Calculated properties

monoclinic Ag3Au2In in No. 12 was studied in G₀W₀@r2SCAN, where its G0W0 quasiparticle lifetime of electrons 2 eV above the Fermi level equals 16.2 fs, its electron inelastic mean free path λ at 2 eV in the G0W0 approximation equals 17.5 nm, its electron inelastic mean free path λ at 5 eV in the G0W0 approximation equals 4.2 nm, its quasihole lifetime at 2 eV from one-shot GW equals 16.3 fs and its hole IMFP at 2 eV (G0W0) equals 16.5 nm. Within G₀W₀@r2SCAN, fluorite-type cobalt disilicide in No. 225 is found to have a G0W0 quasiparticle lifetime of electrons 2 eV above the Fermi level of 17.4 fs, an electron inelastic mean free path λ at 2 eV in the G0W0 approximation of 8.8 nm, an electron inelastic mean free path λ at 5 eV in the G0W0 approximation of 2.9 nm, a quasihole lifetime at 2 eV from one-shot GW of 5.1 fs and a hole IMFP at 2 eV (G0W0) of 1.2 nm. Within G₀W₀@r2SCAN, Zr4CN in Imma (start: r²SCAN) is found to have a G0W0 quasiparticle lifetime of electrons 2 eV above the Fermi level of 4.8 fs, an electron inelastic mean free path λ at 2 eV in the G0W0 approximation of 1.7 nm, a quasihole lifetime at 2 eV from one-shot GW of 3.1 fs, a hole IMFP at 2 eV (G0W0) of 0.9 nm and an electron inelastic mean free path λ at 5 eV in the G0W0 approximation of 0.4 nm. Within G₀W₀@r2SCAN, MnP-type iridium monosilicide is found to have a G0W0 quasiparticle lifetime of electrons 2 eV above the Fermi level of 8.9 fs, an electron inelastic mean free path λ at 2 eV in the G0W0 approximation of 4.9 nm, an electron inelastic mean free path λ at 5 eV in the G0W0 approximation of 2.3 nm, a quasihole lifetime at 2 eV from one-shot GW of 4.4 fs and a hole IMFP at 2 eV (G0W0) of 1.3 nm. Within G₀W₀@r2SCAN, tetragonal Hf5CN4 in No. 87 (start: r²SCAN) is found to have a G0W0 quasiparticle lifetime of electrons 2 eV above the Fermi level of 8.8 fs, an electron inelastic mean free path λ at 2 eV in the G0W0 approximation of 7.7 nm, a quasihole lifetime at 2 eV from one-shot GW of 7.4 fs, a hole IMFP at 2 eV (G0W0) of 6.8 nm and an electron inelastic mean free path λ at 5 eV in the G0W0 approximation of 1.1 nm. Ni5Si3 in Amm2 was studied in G₀W₀@r2SCAN, where its G0W0 quasiparticle lifetime of electrons 2 eV above the Fermi level equals 8.9 fs, its electron inelastic mean free path λ at 2 eV in the G0W0 approximation equals 4.6 nm, its electron inelastic mean free path λ at 5 eV in the G0W0 approximation equals 1.9 nm, its quasihole lifetime at 2 eV from one-shot GW equals 4.8 fs and its hole IMFP at 2 eV (G0W0) equals 0.4 nm. tetragonal TaWC2 in No. 123 was studied in G₀W₀@r2SCAN, where its G0W0 quasiparticle lifetime of electrons 2 eV above the Fermi level equals 6.1 fs, its electron inelastic mean free path λ at 2 eV in the G0W0 approximation equals 3.2 nm, its electron inelastic mean free path λ at 5 eV in the G0W0 approximation equals 2.2 nm, its quasihole lifetime at 2 eV from one-shot GW equals 8.4 fs and its hole IMFP at 2 eV (G0W0) equals 6.2 nm. trigonal Ti6N in No. 162 was studied in G₀W₀@r2SCAN, where its G0W0 quasiparticle lifetime of electrons 2 eV above the Fermi level equals 3.3 fs, its electron inelastic mean free path λ at 2 eV in the G0W0 approximation equals 0.8 nm, its electron inelastic mean free path λ at 5 eV in the G0W0 approximation equals 0.3 nm, its quasihole lifetime at 2 eV from one-shot GW equals 2.5 fs and its hole IMFP at 2 eV (G0W0) equals 0.6 nm.